According to r2SCAN+rVV10 shifted to the HSE06 gap, C<sub>2</sub>H<sub>6</sub>KN<sub>4</sub>O<sub>4</sub>P (Fdd2) has an optical absorption edge at 1 μm⁻¹ (direct transitions only) of 7.01 eV, a computed E<sub>onset</sub> − E<sub>g</sub> of 0.04 eV, an optical absorption edge at 10 μm⁻¹ (direct transitions only) of 7.01 eV, a coefficient of direct absorption for 589 nm light of 0.00 per μm and an ideal solar cell efficiency η (thickness L = 0.5 μm, direct absorption) of 0.0 %.
At the WC level, an ultrathin sheet of GeSe (germanium monoselenide) (R-3m) (thickness 1 layer) (remark: doubtful: it includes the strain energy of another functional's geometry) shows a heat of formation of -0.1 eV atom⁻¹.
According to r2SCAN, Ca2Pt2Ge (C2/c) has an axial strain ε<sub>a</sub> (%) at a volume strain of 1% of 0.19, an axial strain ε<sub>b</sub> (%) at a volume strain of 1% of 0.43 and a percentage lattice strain Δc/c at 1% volume dilatation of 0.34.
At the r2SCAN+D3(BJ)+SOC level, Cs<sub>2</sub>CuAuCl<sub>2</sub>Br<sub>4</sub> (I4/mmm) shows a V/N of 31 Å^3/atom.
According to r2SCAN, CaCuZn (C2/m) has a colour parameter L* of 87, a CIELAB a* (+ red, − green) of -4, a colour coordinate b* of 5 and a CIELAB chroma C* of 6.
At the r2SCAN level, SrCaCu4Ge2 (P-6m2) shows a bulk modulus B<sub>0</sub> of 65 GPa.
According to sX-LDA, a sheet of SiBiTe3 (R-3) (1 layer) has an E<sub>vac</sub> − E<sub>CBM</sub> of 4.1 eV.
At the r2SCAN + spin-orbit coupling level, CoNi<sub>9</sub>Ga<sub>2</sub> (P4/mmm) shows a spin magnetization of 0.57 T.
At the r2SCAN level, K4AgF5 (I4/m) shows a hole mass parallel to the c-axis of 1.3 m_e.
According to r2SCAN, K<sub>2</sub>Li<sub>14</sub>Pb<sub>3</sub>O<sub>14</sub> (Immm) has an rms vibrational amplitude of K in the a direction at 298 K of 0.160 Å, a root-mean-square displacement of potassium atoms along b at 298 K of 0.189 Å, a u<sub>rms</sub> of K along c at 298 K of 0.165 Å, an rms vibrational amplitude of Li in the a direction at 298 K of 0.100 Å, a root-mean-square displacement of lithium atoms along b at 298 K of 0.117 Å and a u<sub>rms</sub> of Li along c at 298 K of 0.112 Å.
According to r2SCAN, VCo6Ga5 (Cmmm) has a shear modulus of 92.8 GPa, an elastic modulus (E) of 238 GPa, a lateral contraction ratio ν of 0.28, a crystallographic density D<sub>x</sub> of 8.89 g/cm^3, a bulk modulus B of 185 GPa and a universal anisotropy factor A<sub>U</sub> of 0.42.
At the r2SCAN level, Y<sub>11</sub>Nb<sub>3</sub>O<sub>24</sub> (P1) shows a hole effective mass m<sub>h</sub>* at 16° from the (100) normal of 4.6 m_e, a hole mass along an axis tilted 15° from [01−1] of 14 m_e and a hole mass along an axis tilted 15° from [111] of 20 m_e.
At the PBEsol+DMFT level, CrRuP (Pnma) (under biaxial strain of +2.4% in the (001) plane, other dimensions fixed) shows a largest lasting magnetic moment of any d shell in the paramagnetic regime of 3.522 Bohr magnetons and a maximum instantaneous local moment of a d shell of 3.760 Bohr magnetons.
At the r2SCAN level, NbO(AsO<sub>4</sub>) (P4/n) shows a heat of formation of -2.1 eV atom⁻¹.
At the r2SCAN level, a (210) slab of cubic perovskite BZO (outermost layer BaO, subsurface ZrO<sub>2</sub>, from the bulk band edges) shows a surface IP of 4.5 eV.
At the r2SCAN with HSE06 band edges level, interstitial aluminum in MgAl<sub>2</sub>S<sub>4</sub> (magnesium thioaluminate) (Pnma) (growth conditions giving the lowest defect formation energy) (remark: further charges may be stable) shows a ΔE<sub>f</sub>(q = +3) with the Fermi energy at the VBM of -4.13 eV, a ΔE<sub>f</sub>(q = +2) with the Fermi energy at the VBM of -1.76 eV and a ΔE<sub>f</sub>(q = +1) with the Fermi energy at the VBM of 0.48 eV.
At the r2SCAN level, Mg2Sn3O8 (P63mc) (at 600 K) shows an a-axis lattice thermal conductivity of a single 100 nm grain of 4.8 W/(m·K), a lattice thermal conductivity along the b axis within a single 100 nm grain of 4.8 W/(m·K) and an intragranular κ<sub>lat</sub> along the c axis (grain size 100 nm) of 2.2 W/(m·K).
According to r2SCAN+U, Fr<sub>3</sub>Ce(PO<sub>4</sub>)<sub>2</sub> (P-3m1) has a convex hull distance ΔE<sub>hull</sub> of 0.0 meV per atom and a crystallographic density D<sub>x</sub> of 6.13 g/cm^3.
According to r2SCAN shifted to the HSE06 gap + spin-orbit coupling, CsNaPdBi<sub>2</sub> (Cmcm) has a computed E<sub>onset</sub> − E<sub>g</sub> of 0.27 eV, an optical absorption edge at 10 μm⁻¹ (direct transitions only) of 1.09 eV, a coefficient of direct absorption for 589 nm light of 49 per μm and an ideal solar cell efficiency η (thickness L = 0.5 μm, direct absorption) of 16.0 %.
At the r2SCAN level, BaAu3Si2 (C2/m) shows a mean Bader charge on barium atoms of 1.40 e, a mean Bader charge on gold atoms of -0.97 e and a mean Bader charge on silicon atoms of 0.76 e.
At the PBE0-1/3 level, Cd<sub>3</sub>S<sub>2</sub>Te (Cm) shows a computed smallest direct gap of 2.586 eV.
At the r2SCAN level, K<sub>3</sub>TeO<sub>3</sub>F<sub>3</sub> (R3) shows an electron effective mass m* of 0.81 m_e.
According to HSE06, the silicon–vacancy complex (Si<sub>Al</sub>–Vac<sub>Al</sub>) in AlN (aluminium nitride) (remark: shallow levels aren't counted) has a highest stable q of 2 e and a lowest stable charge state q<sub>min</sub> of -2 e.
According to r2SCAN, a (010) slab of Nb<sub>2</sub>Co<sub>7</sub> (Fmmm) (outermost layer Nb<sub>2</sub>Co, subsurface 2 Co and, on the other side, outermost layer 2 Co, subsurface 2 Co and 2 Co) has an averaged surface energy E<sub>surf</sub> of 2.64 J/m2 and an average of the principal surface stresses (mean of both faces, tension positive) of 0.8 N/m.